compound  space group  functional  result
marcasite RhN₂  -  PBEsol  unit cell volume (6 atoms) 54.30 Å³
AgAuCd₂Ga₂Te₆  P1  BLYP  unit cell volume 432.7 Å³; number of atoms in the cell 12